Simulation summary

DFT (r2SCAN) predicts that Pt$_3$NiTl$_2$Se$_6$ [No. 164] has a volume of 22.9 Å³ per atom.

r2SCAN+rVV10 shifted to the HSE06 gap predicts that NpTl$_5$S$_5$ [No. 2] has a calculated onset above band gap of 0.35 eV, an onset of direct absorption at 10 per μm of 2.04 eV, a direct absorption at 589 nm of 13 per μm and an efficiency of an ideal solar cell 0.5 μm thick by direct absorption of 23.4 %.

DFT (r2SCAN) predicts that YGaTeO6 [P-31c] (at 600 K) has a frequency below which heat is carried in 100 nm grains (50%) of 87 cm-1 and a frequency below which heat is carried in 100 nm grains (90%) of 232 cm-1.

r2SCAN+rVV10 gives Fe$_4$TeSe$_3$ [No. 38] (T = 300 K) a cubic forces at classical thermal displacements percent of harmonic of 22, a four phonon percent of heat carrying phonons scattering of 23 and a tunnelling percent of conductivity of 2.

DFT (r2SCAN) gives a (111)-oriented surface of PbAgLi$_2$ [No. 216] (top layer Li, then Pb and, on the other side, top layer Li, then Ag) a mean surface energy of 0.57 J/m² and a mean tensile surface stress averaged over directions of 0.0 N/m.

MS1 predicts that BeHg4S5 [I-4] has a calculated band gap of 0.54 eV.

DFT (r2SCAN) gives NbZrB$_2$ [No. 38] a colour CIELAB (L*) of 74, a colour CIELAB (a*) of 2, a colour CIELAB (b*) of 4 and a colour CIELAB (C*) of 5.

DFT (r2SCAN) gives a (0001)-oriented surface of K$_2$Cs [No. 194] (top layer K, then Cs) a work function of 2.04 eV.

r2SCAN+U+rVV10 predicts that Fe$_2$MgRbBr$_8$ [No. 1] has a mean Bader basin volume (Rb) of 30.6 Å³, a mean Bader basin volume (Mg) of 6.0 Å³, a mean Bader basin volume (Fe) of 13.4 Å³ and a mean Bader basin volume (Br) of 37.2 Å³.

MS2 predicts that SbAlO$_3$ [No. 221] has a volume of 10.3 Å³ per atom.

PET-OMat-S (machine-learned potential) gives Cu$_7$Au [No. 225] a longitudinal speed of sound in a polycrystal of 4.362 km/s, a transverse speed of sound in a polycrystal of 2.026 km/s and an elastic Debye temperature of 291.4 K.

DFT (r2SCAN) gives SrLaF5 [P4/mmm] a volume of 14.3 Å³ per atom.

PET-OMat-S (machine-learned potential) gives ZrAl3-type InPd$_3$ (under uniaxial strain of +2% in the [001] direction, other dimensions fixed) a lowest optical phonon at the zone centre (negative if imaginary) of 87.87 cm⁻¹.

r2SCAN+U gives CsMn3O6 [C2] a Neel temperature of 45 K, a mean field temperature of 124 K, a Curie Weiss temperature of 42 K, a magnon bandwidth of 29 meV and a fastest magnon speed of 2.6 km/s.

DFT (r2SCAN) gives Ir$_3$RuCo [No. 12] a formation energy of 0.00 eV per atom.

SOGGA gives SnZnSb$_2$ [No. 122] (-2% [110] uniaxial strain) a lowest optical phonon at the zone centre (negative if imaginary) of 37.59 cm⁻¹.

r2SCAN+U gives Magnéli phase V$_7$O$_{13}$ a formation energy of -2.48 eV per atom. In the lab, it shows a formation enthalpy of -4811.5 kJ/mol (298 K).

strained cells' levels (r2SCAN, without spin-orbit coupling) predicts that Hg$_2$As$_3$P [No. 4] (temperature: 600, bands: hse06, carriers: holes, doping: 19) has a holes' deformation potential of 1.8 eV.

DFT (r2SCAN) predicts that Ti$_8$Ge$_2$Sb [No. 12] has a resistivity times mean free path along worst axis of 37.0 ×10⁻¹⁶ Ω m².

DFT (r2SCAN) gives Y$_3$Se$_2$S [No. 164] a volume of 22.9 Å³ per atom.

r2SCAN with HSE06 band edges gives interstitial H in AgTaS3 [Cmcm] (in the growth that favours it most) a formation energy with Fermi level at valence band top (charge +1) of 1.02 eV, a formation energy with Fermi level at valence band top (charge 0) of 1.38 eV and a formation energy with Fermi level at valence band top (charge -1) of 2.43 eV.

vdW-DF3-opt2 predicts that SmCrO3 [Pnma] has a longitudinal speed of sound of 6.55 km/s, a transverse speed of sound of 3.53 km/s and a Debye temperature of 522 K.

r2SCAN+rVV10 gives Ba$_3$P [No. 166] (remark: the magnetic order is undecided) a largest atomic moment of 0.10 μB, a magnetisation of 0.00 T and a size of the spin polarisation at Fermi level of 0.00 %.

hybrid DFT (HSE06) predicts that K5CuSb2 [R-3m] has a calculated band gap of 1.41 eV.